Task: estimate the DFT-r2SCAN result for Sc$_4$AsPSb$_2$ (P4/mmm).
Answer: unit cell volume 181.1 Å³ and number of formula units Z 1